HSE06 hybrid DFT predicts that rhombohedral La2Co2Ga intermetallic (R-3m) has a unit-cell volume (hexagonal axes, 15 atoms) of 398.6 Å³.